Computed values

Compound  Space group  Case  Functional  Mean lattice thermal conductivity at 300 K by the Boltzmann equation in a learned potential [W/(m K)]  Lattice thermal conductivity in its best direction at 300 K by the Boltzmann equation in a learned potential [W/(m K)]  Lattice thermal conductivity in its worst direction at 300 K by the Boltzmann equation in a learned potential [W/(m K)]  Ratio of the best direction's lattice thermal conductivity to the worst's at 300 K by the Boltzmann equation in a learned potential  Mean lattice thermal conductivity with one isotope of each element at 300 K by the Boltzmann equation in a learned potential [W/(m K)]  Mean width of the phonons, as a share of their frequency, at 300 K by the Boltzmann equation in a learned potential [%]
Ga3AlN4  I-42m  temperature: 300  Boltzmann equation in PET-MAD, on a structure that the potential relaxed and DFT didn't  119.71  121.73  115.68  1.05  131.18  0.32